Simulation summary

Ca2Ir2ZnGe3 (space group Cm) / r²SCAN / shear modulus μ: 38.4 GPa / tensile modulus: 97.1 GPa / Poisson's ratio ν: 0.27 / ρ_calc: 8.21 g/cm^3 / inverse volume compressibility: 61.5 GPa / universal elastic anisotropy (AU): 1.3
Cs4MnAs2S8 (space group P-1) / r2SCAN+rVV10 / shear modulus μ: 8.8 GPa / tensile modulus: 22.8 GPa / Poisson's ratio ν: 0.29 / ρ_calc: 3.57 g/cm^3 / inverse volume compressibility: 17.4 GPa / universal elastic anisotropy (AU): 0.67
MnPt3Sb8 (space group R-3) / r²SCAN / shear modulus μ: 55.2 GPa / tensile modulus: 139 GPa / Poisson's ratio ν: 0.26 / ρ_calc: 9.62 g/cm^3 / inverse volume compressibility: 96.5 GPa / universal elastic anisotropy (AU): 0.36
LiCu2O3 (space group C2/m) / r²SCAN / shear modulus μ: 49 GPa / tensile modulus: 129 GPa
NiV2O6 (space group C2/c) / r2SCAN+U / shear modulus μ: 36.0 GPa / tensile modulus: 92.5 GPa / Poisson's ratio ν: 0.28 / ρ_calc: 3.61 g/cm^3 / inverse volume compressibility: 70.3 GPa / universal elastic anisotropy (AU): 0.32
ordered Cd0.5Zn0.5Sb2 (space group P2_12_12_1) / r2SCAN+rVV10 / shear modulus μ: 20 GPa / tensile modulus: 52 GPa
chalcopyrite CuBS2 / PBEsol / shear modulus μ: 68 GPa / tensile modulus: 174 GPa
Ca4AgAu3 (space group I4/mmm) / r²SCAN / shear modulus μ: 20.4 GPa / tensile modulus: 54.1 GPa / Poisson's ratio ν: 0.33 / ρ_calc: 7.51 g/cm^3 / inverse volume compressibility: 51.7 GPa / universal elastic anisotropy (AU): 0.07